Computed values

- norsethite BaMg(CO3)2 (R-3c), La_{Ba} defect: r²SCAN with HSE06 band edges (remark: further charges may be stable) ε(−1/−3) − Ev 5.70 eV
- Ti6Ir7Ga16 (Fm-3m): DFT-r2SCAN density of states at the Fermi level 0.41 per eV per atom
- orthorhombic Ti2Se(010)/hexagonal Ti3Al(0001) junction: r²SCAN+rVV10 interface separation energy 3.22 J/m^2, shortest interatomic distance across the interface 2.38 Å, junction contact potential -0.577 eV
- RhO2 on diamond(001): DFT-r2SCAN energy per unit interface area 2.06 J/m^2
- Ac2MnO2Se2 (P-1): TASK theoretical largest Eg near the Fermi energy 3.049 eV, theoretical HOMO-LUMO gap 3.049 eV
- Mg2Pd5Au2 (C2/m): DFT-r2SCAN formation energy from the elements -0.45 eV atom⁻¹
- Li3NbO4 (Pmn21): DFT-r2SCAN first-order pressure coefficient of the electronic gap -47.2 meV/GPa, theoretical V(dE_g/dV) 2.83 eV, theoretical dE_g^dir/d ln V 0.84 eV, bulk modulus of elasticity 60.0 GPa
- CTe2 (Pbcn), +0.8% isotropic strain within the (001) plane: GW (G₀W₀@r²SCAN) theoretical lowest direct bandgap 2.458 eV
- CaLaCrTaO6 (Pc): r²SCAN+U electron DOS effective mass 3.4 m0, conduction-band effective DOS at 300 K 1.6e+20 cm⁻³, energy difference from the first conduction band to the next with the same spin 0.00 eV, effective mass (holes) 15 m0, hole density-of-states effective mass 15 m0, Nv at 300 K 1.4e+21 cm⁻³
- Cs2TiSb2 (Ibam): r²SCAN+rVV10 distance to the convex hull 1 meV per atom, cohesive energy per atom 3.02 eV atom⁻¹, theoretical density 4.23 g cm⁻³, formation energy with SOC -0.613 eV atom⁻¹
- LiSr2InB4O10 (P21/c): r²SCANh high-frequency relative permittivity 2.85, lowest zone-centre optical mode frequency 50 cm⁻¹, highest optical phonon frequency for q → 0 including the nonanalytic term 1511 cm⁻¹
- C2H8N6O2 (Pna21): r²SCAN+rVV10 electron occupation of the 2p subshell per carbon atom 1.6, carbon 2p band centre (filled states only, valence band top at zero) -6.17 eV, electron occupation of the 1s subshell per hydrogen atom 0.5, hydrogen 1s band centre (filled states only, valence band top at zero) -6.98 eV, electron occupation of the 2p subshell per oxygen atom 4.7, oxygen 2p band centre (filled states only, valence band top at zero) -2.90 eV